Calculated properties

| Crystal | Space group | Theory | Result |
|---|---|---|---|
| Ti3Pd2In3 | P-62m | PBE | size of the spin polarisation at Fermi level 3 % |
| YbNiSb half-Heusler | - | r2SCAN | size of the spin polarisation at Fermi level 0.0 % |
| PdNpTe | P63/mmc, no. 194 | PBE | size of the spin polarisation at Fermi level 57 %; lead of parallel spins over the best other order 30 meV per magnetic atom |
| Mn2ZnGa | P4/mmm, no. 123 | r2SCAN | size of the spin polarisation at Fermi level 18 % |